Calculated properties

tetragonal Fe2CoPd2Ni [P4mm] by r²SCAN (remark: another spin order may be lower) → total magnetic moment 9.46 μB per formula unit
CuMoO4-III [P-1] by rVV10 (remark: not the ground state) → net moment per formula unit 1.01 μB
tetragonal IrNiO4 [I41md] by HSE → net magnetic moment 0.84 μB/formula unit
tetragonal CaYF5 [P4/mmm] by r²SCAN → total magnetic moment 0.00 μB/formula unit
cubic KAuBr3 [Pm-3m] by r²SCAN → total magnetic moment per formula unit 0.00 μB
tetragonal Hf5MnRu4 [P4/mmm] by r²SCAN (remark: the magnetic order is undecided) → net moment per formula unit 0.11 μB
monoclinic KNiSbBr2Cl4 [C2] by r²SCAN+rVV10 (remark: another spin order may be lower) → net moment per formula unit 2.00 μB
monoclinic Mn2PdCdSb2 [Pm] by GGA-PBE (remark: doubtful: the cells may differ in a second way, such as a distortion that only some of them made, so their differences needn't come from the stated change) → net moment per formula unit 0.18 μB
NaUF5·H2O [P21/c] by r²SCAN+U → total spin moment per formula unit 0.00 μB
tetragonal Fe4CoSi [P4/mmm] by GGA-PBEsol (remark: other calculations of this phase find no net moment) → net magnetic moment 9.24 μB/formula unit
monoclinic Na5Hg2 [C2/c] by GGA-PBE → magnetic moment 0.00 μB/formula unit
rhombohedral MnHfO3 [R3c] by PBEsol+U → total spin moment per formula unit 0.00 μB
Mn4BrClI10 [Imm2] by vdW-DF-cx (remark: another spin order may be lower) → magnetic moment per formula unit 16.0 μB
Fe2AlB2 MAB phase by HSE → net magnetic moment 3.00 μB/formula unit
tetragonal CoCu2Al [P4/mmm] by DFT-LDA (remark: another spin order may be lower) → total magnetic moment per formula unit 1.15 μB
orthorhombic TlNbTeO6 [Ima2] by HSE → magnetic moment 0.00 μB per formula unit
monoclinic Ce2NI3 [C2/m] by r²SCAN+rVV10 → magnetic moment 0.00 μB/formula unit
cubic Cr3IrN [Pm-3m] by LDA (VWN) → net moment 0.00 μB/formula unit
Y2Cu5As5 [I4/mmm] by GGA-PBE → total magnetic moment per formula unit 0.00 μB
α-ferric oxide [R-3c] by r²SCAN+U → total magnetic moment per formula unit 0.00 μB
trigonal Rh7Co2 [P-31m] by optB86b-vdW (remark: not the ground state) → magnetic moment 4.14 μB per formula unit
cubic Ti3TaO [Pm-3m] by r²SCAN → total magnetic moment per formula unit 0.00 μB
Sc4CoNi3 [P4/mmm] by r²SCAN (remark: other calculations of this phase find no net moment) → M_tot 1.18 μB per formula unit
trigonal Ca2C12As [P-3m1] by r²SCAN → M_tot 0.00 μB per formula unit
RePt2 [P-3m1] by r²SCAN → total spin moment 0.00 μB per formula unit
RbUIrO6 [Imma] by r²SCAN → magnetic moment 0.00 μB/formula unit
rhombohedral Ba2Pb2Ti3GeO12 [R3m] by r²SCANh → total magnetic moment 0.00 μB/formula unit
Y2C3Sb [P-1] by r²SCAN+rVV10 → net moment 0.00 μB/formula unit
hexagonal Th3MnAl3Ge2 [P-62m] by GGA-PBE → total magnetic moment 0.00 μB/formula unit
monoclinic Cu2Ni2TeO6 [C2/m] by r²SCAN (remark: other calculations of this phase find no net moment) → net magnetic moment 3.86 μB/formula unit
Mg3OsI8 [P63mc] by HSE06+D3 → net moment per formula unit 0.00 μB
BaC2 [I-4m2] by r²SCAN → total magnetic moment 0.00 μB/formula unit